DFT results

KVTeO5 (P-1) by r²SCAN → unit cell volume (Z = 4) 580.5 Å³
Cu3SO4F (P-43m) by SevenNet-l3i5 (machine-learned potential) → volume of the conventional unit cell (Z = 1) 101.0 Å³
Nb2V2N5 (C2/m, no. 12) by r²SCAN → unit cell volume 188.3 Å³, number of atoms in the cell 18
CdIn (P4/mmm, no. 123) by r²SCAN → cell volume V (2 atoms) 47.92 Å³
InSb-I by r2SCAN+D3(BJ) → volume of the conventional unit cell 275.9 Å³, number of atoms in the cell 8
CrWN2 (P-3m1, no. 164) by PET-OMat-S (machine-learned potential) → cell volume 37.42 Å³, number of formula units Z 1
HCN (Imm2, no. 44) by r2SCAN+rVV10 → unit cell volume 74.94 Å³, number of atoms in the cell 6, volume per atom 12.49 Å³
NaBiS2 (C2/c, no. 15) by r2SCANh → unit-cell volume (16 atoms) 388.0 Å³, volume per atom 24.25 Å³
Bi2TeS5 (Cmcm) by r2SCAN+rVV10 → unit cell volume (32 atoms) 974.1 Å³
Mg6ZnAl (P4/mmm) by PBEsol → conventional cell volume (8 atoms) 161.2 Å³
LiMnPO (Pmma, no. 51) by r²SCAN → cell volume (Z = 2) 105.7 Å³, volume per atom 13.21 Å³
SbI (P63/mmc) by MACE-MPA-0 (machine-learned potential) → volume of the conventional unit cell 127.4 Å³, number of formula units Z 2
Mn2Al3Si3O11(OH)3 (P21/m, no. 11) by rVV10 → cell volume (Z = 2) 469.5 Å³
LiAlI4 (I-4, no. 82) by PET-OMat-S (machine-learned potential) → cell volume V 539.0 Å³, number of atoms in the cell 12
HfTiZr2N (Pmmm, no. 47) by PET-MAD-S 1.6 (machine-learned potential) → volume of the unit cell (Z = 1) 86.78 Å³
Ti3Ta3Mn6Ge5Si (Amm2, no. 38) by r²SCAN → unit cell volume 540.4 Å³, number of formula units Z 2, volume per atom 15.01 Å³
LiInTeSe (Cc, no. 9) by r2SCAN+rVV10 → conventional cell volume 465.6 Å³, number of formula units Z 4, volume per atom 29.10 Å³
Zn2MoO4 (C2/c, no. 15) by PBEsol → cell volume V 365.1 Å³, number of atoms in the cell 28
LiCaAlP2 (Pmmm, no. 47) by LDA → volume of the conventional unit cell 113.1 Å³, number of atoms in the cell 5
AsSe (R-3m, no. 166) by r2SCAN+rVV10 → unit cell volume (hexagonal axes) 126.9 Å³, number of atoms in the cell 6
Sc2Te (I4/mmm, no. 139) by LDA → cell volume V (Z = 4) 254.8 Å³, volume per atom 21.23 Å³
ordered Ba2Zn0.5Cd0.5 (Cmmm, no. 65) by PET-MAD-S 1.6 (machine-learned potential) → unit cell volume (12 atoms) 538.6 Å³
NbAs (I41md, no. 109) by r²SCAN → conventional cell volume 140.6 Å³, number of atoms in the cell 8
NbCo2Al (P4/mmm) by AM05 → conventional cell volume 49.87 Å³, number of atoms in the cell 4, volume per atom 12.47 Å³
Tl2Si2S5 (I-4, no. 82) by r²SCAN → volume of the conventional unit cell (36 atoms) 1098 Å³, volume per atom 30.51 Å³
TiGeSi (F222, no. 22) by revPBE → unit-cell volume (24 atoms) 372.4 Å³
inverse Heusler Fe2CoSi (F-43m) by r2SCAN+D4 → conventional cell volume (16 atoms) 170.9 Å³
Rh5As4P (P21/c, no. 14) by r2SCAN+rVV10 → volume of the unit cell 345.6 Å³, number of formula units Z 2
NdPd2Ag3 (Imm2, no. 44) by r²SCAN → unit cell volume 226.9 Å³, number of atoms in the cell 12, volume per atom 18.91 Å³
Hf4N3 (I4/mmm, no. 139) by r2SCAN+D3(BJ) → unit cell volume 183.5 Å³, number of atoms in the cell 14, volume per atom 13.11 Å³
FeOs3In12 (Amm2) by PET-OMat-S (machine-learned potential) → cell volume (Z = 2) 730.2 Å³
PbHg2SeTe2 (I4/mmm, no. 139) by PBEsol → unit cell volume (Z = 2) 330.0 Å³, volume per atom 27.50 Å³